First-principles data

Q: What does HSE06 + SOC give for electrons as charge carriers in CaSn(AsO₄)₂ [C2/m]?
A: The thermopower at 600 K for a doping level of 1e+18 cm⁻³ is -484 uV/K, the thermopower at 600 K for a doping level of 1e+19 cm⁻³ is -289 uV/K and the thermopower at 600 K for a doping level of 1e+20 cm⁻³ is -118 uV/K.

Q: What does r2SCAN + SOC give for electrons in WTe2 [P-6m2] (remark: The undoped crystal's own electrons and holes change the coefficient by 10 μV/K or more up to 10¹⁹ per cm³ at 900 K, and the second set's often at heavier doping and lower temperature too. Those values hang on the gap, and on giving electrons and holes the same relaxation time. r2SCAN usually makes a gap too narrow. HSE06 gives these bands a gap of 0.97 eV)?
A: The thermopower at 600 K for a doping level of 1e+18 cm⁻³ is -681 uV/K, the thermopower at 600 K for a doping level of 1e+19 cm⁻³ is -488 uV/K, the thermopower at 600 K for a doping level of 1e+20 cm⁻³ is -293 uV/K and the thermopower at 600 K for a doping level of 1e+21 cm⁻³ is -114 uV/K.

Task: estimate the HSE06 + SOC result for holes in CaAlTaO5 [C2/c].
Answer: thermopower at 600 K for a doping level of 1e+18 cm⁻³ 774 uV/K, thermopower at 600 K for a doping level of 1e+19 cm⁻³ 576 uV/K, thermopower at 600 K for a doping level of 1e+20 cm⁻³ 379 uV/K and thermopower at 600 K for a doping level of 1e+21 cm⁻³ 188 uV/K

Q: What does HSE06 + SOC give for electrons as charge carriers in HfTe₅ [Cmcm]?
A: The thermopower at 600 K for a doping level of 1e+18 cm⁻³ is -95 uV/K, the thermopower at 600 K for a doping level of 1e+19 cm⁻³ is -166 uV/K, the thermopower at 600 K for a doping level of 1e+20 cm⁻³ is -230 uV/K and the thermopower at 600 K for a doping level of 1e+21 cm⁻³ is -91 uV/K.

Task: estimate the r2SCAN + SOC result for valence-band holes in orthorhombic CsAlH₄ (remark: The holes are so heavy that they may hop rather than move in bands, which the calculation assumes).
Answer: thermopower at 600 K for a doping level of 1e+18 cm⁻³ 832 uV/K, thermopower at 600 K for a doping level of 1e+19 cm⁻³ 633 uV/K, thermopower at 600 K for a doping level of 1e+20 cm⁻³ 435 uV/K and thermopower at 600 K for a doping level of 1e+21 cm⁻³ 235 uV/K

Q: What does HSE06 + SOC give for electrons as charge carriers in SnGe₄O₉ [C2]?
A: The thermopower at 600 K for a doping level of 1e+18 cm⁻³ is -738 uV/K, the thermopower at 600 K for a doping level of 1e+19 cm⁻³ is -540 uV/K, the thermopower at 600 K for a doping level of 1e+20 cm⁻³ is -345 uV/K and the thermopower at 600 K for a doping level of 1e+21 cm⁻³ is -163 uV/K.

Task: estimate the r2SCAN + SOC result for valence-band holes in BaAgBiTe₃ [P2₁/m] (remark: The undoped crystal's own electrons and holes change the coefficient by 10 μV/K or more up to 10¹⁸ per cm³ at 300 K, up to 10¹⁹ at 600 K and up to 10²⁰ at 900 K, and the second set's often at heavier doping and lower temperature too. Those values, of which some even have their sign reversed, hang on the gap, and on giving electrons and holes the same relaxation time. r2SCAN usually makes a gap too narrow. HSE06 gives these bands a gap of 0.54 eV).
Answer: thermopower at 600 K for a doping level of 1e+18 cm⁻³ -139 uV/K, thermopower at 600 K for a doping level of 1e+19 cm⁻³ 105 uV/K and thermopower at 600 K for a doping level of 1e+20 cm⁻³ 219 uV/K

Q: What does r2SCAN + SOC give for electrons in LiNbWO6 [P-421m]?
A: The thermopower at 600 K for a doping level of 1e+18 cm⁻³ is -810 uV/K, the thermopower at 600 K for a doping level of 1e+19 cm⁻³ is -612 uV/K, the thermopower at 600 K for a doping level of 1e+20 cm⁻³ is -414 uV/K and the thermopower at 600 K for a doping level of 1e+21 cm⁻³ is -219 uV/K.